Computed values

r²SCAN gives Bi4MgO9 (space group No. 13) an average phonon frequency of the Bi atoms of 128 cm-1, an average phonon frequency of the Mg atoms of 240 cm-1 and an average phonon frequency of the O atoms of 381 cm-1.
r²SCAN gives DyFeC2 (space group Amm2) a principal component of the electric field gradient at the iron site of -4.60 ×10²¹ V/m², an EFG asymmetry (Fe) of 0.11, a principal component of the electric field gradient at the carbon site of 2.03 ×10²¹ V/m² and an EFG asymmetry (C) of 0.60.
r²SCAN predicts that Ti2Pd2Au (space group No. 63) (remark: the magnetic order is undecided) has a maximum atomic magnetic moment μ_max of 0.16 Bohr magnetons, a magnetisation μ0M of 0.00 T, a magnitude of the spin polarization at the Fermi level of 0.00 % and a lowest energy among non-FM spin configurations, referenced to FM of -4 meV per magnetic atom.
HISS gives Nb2TiVO8 (space group Cmmm) a net spin moment of 0.25 μB/atom.
MACE-MPA-0 (machine-learned potential) predicts that CdHg2Zn2Te5 (space group I-4m2) has a frequency of the lowest Γ-point optical mode (negative values denote imaginary frequencies) of 23.09 cm-1.
r2SCAN+rVV10 gives nickel(001) bonded to niobium nitride (001) a separation work of 3.01 J/m^2, a Wad (capped at 2γ_metal) of 3.01 J/m^2, an equilibrium contact angle of 88.0 degrees and an interfacial separation of 2.01 Å.
r2SCAN+rVV10 shifted to the HSE06 gap gives C4H14Ga2N2Se5 (space group No. 15) a calculated onset energy in excess of the band gap Eg of 0.31 eV, a lowest photon energy with direct absorption coefficient α_dir ≥ 10 μm⁻¹ of 4.26 eV, an α at 589 nm (direct transitions only) of 0.00 per μm and an ideal solar cell efficiency for a 0.5 μm thick absorber with direct absorption only of 4.7 %.
r²SCAN predicts that praseodymium oxyselenide (space group No. 164) (temperature: 300 K) has a frequency ω at which the normalized cumulative κL reaches 50% of 77 cm-1 and a frequency ω at which the normalized cumulative κL reaches 90% of 126 cm-1.